tetragonal In4Sc6Y2Ba2O3 [#119]
functional: r²SCAN
remark: the magnetic order is undecided
total magnetic moment: 0.93 μB per formula unit

cubic Hf-Fe compound HfFe2 [#227]
functional: RPBE
total spin moment: 3.15 μB per formula unit

monoclinic Ac-Os compound Ac3Os [#12]
functional: r²SCAN
total magnetic moment: 0.00 μB per formula unit

monoclinic Fe-Ir compound FeIr5 [#8]
functional: LDA
remark: other calculations of this phase find no net moment
magnetic moment: 2.68 μB per formula unit